When O4SiSn (I-4) is calculated with r²SCAN, the conventional cell volume (12 atoms) is 214.5 Å³.

We ran PBEsol on MnB2 (P6/mmm) (remark: not the ground state) and found that its conventional cell volume is 22.02 Å³ and its number of atoms in the cell is 3.

We ran HSE06 on CGe3Pb2Sn2 (Pmm2) and found that its conventional cell volume (Z = 1) is 211.9 Å³.

When AlB2-type tantalum diboride (P6/mmm) is calculated with PBEsol, the conventional cell volume (3 atoms) is 27.08 Å³.

When BGa3N2P2 (P-4m2) is calculated with r²SCAN, the conventional cell volume (8 atoms) is 107.5 Å³ and the volume per atom is 13.44 Å³.

When Al4BaPd2Y (Amm2) is calculated with HSE06, the conventional cell volume is 344.4 Å³ and the number of formula units Z is 2.

When AlAu5Mg (P4/mmm) is calculated with r²SCAN, the conventional cell volume (Z = 1) is 124.4 Å³.

We ran LDA on Hf2NbGe (P4/mmm) and found that its conventional cell volume is 71.54 Å³, its number of formula units Z is 1 and its volume per atom is 17.89 Å³.

We ran PBEsol on GeRu2Si (P-3m1) and found that its conventional cell volume (12 atoms) is 155.5 Å³ and its volume per atom is 12.96 Å³.

When mercury gallium selenide (P-42m) is calculated with HSE06, the conventional cell volume (7 atoms) is 184.1 Å³.

We ran r²SCAN on La2Ni3PdSn4 (P-4m2) and found that its conventional cell volume (10 atoms) is 208.8 Å³.

We ran r²SCAN on GdHg3 (P63/mmc) and found that its conventional cell volume (Z = 2) is 190.6 Å³.

When galena (lead sulfide) (Fm-3m) is calculated with PBE, the conventional cell volume (Z = 4) is 216.1 Å³ and the volume per atom is 27.01 Å³.

When Br4LiRb3 (P4/nmm) is calculated with r2SCAN+rVV10, the conventional cell volume is 566.9 Å³ and the number of formula units Z is 2.

We ran MACE-MPA-0 (machine-learned potential) on CsGaOSe (Pmm2) and found that its conventional cell volume is 104.7 Å³, its number of formula units Z is 1 and its volume per atom is 26.18 Å³.

When AgGaSn (I4mm) is calculated with MACE-MPA-0 (machine-learned potential), the conventional cell volume is 129.8 Å³ and the number of formula units Z is 2.